formula, symmetry, functional, result
Ti₃Ni₄Al, "Im3̄m, #229", PBE, calculated density 6.32 g cm⁻³; cohesive energy 5.21 eV per atom; density of states at the Fermi energy 1.24 per eV per atom
Hf3ScN4, Pm-3m, PBEsol, calculated density 11.75 g cm⁻³; avg. NN distance rNN 2.240 Å; unit cell dimension a 4.481 Å; mean nearest-neighbour (NN) distance of hafnium for a coordination number of 6 2.240 Å; mean nearest-neighbour (NN) distance of scandium for a coordination number of 6 2.240 Å
Cs₃PdClF₄, "Imm2, #44", r²SCAN+rVV10, calculated density 3.92 g cm⁻³; cohesive energy 3.62 eV per atom
SrAl₂O(BO₃)₂, "R3̄c, #167", r2SCAN, calculated density 2.73 g cm⁻³; energy above the convex hull of competing phases 21 meV/atom; cohesive energy 6.50 eV per atom